Calculated properties

DFT (r2SCAN) gives Fe6 Mn1 V1 (Pm-3, No. 200) a ΔEf of 0.0 eV/atom. DFT (r2SCAN) predicts that KGeTaS5 (P-1) has a ΔEf of -1.0 eV/atom.